DFT results

| Compound | Symmetry | Method | Conventional cell volume [Å³] | Number of formula units Z |
|---|---|---|---|---|
| Zr2CN | P4/mmm | PBE | 50.87 | 1 |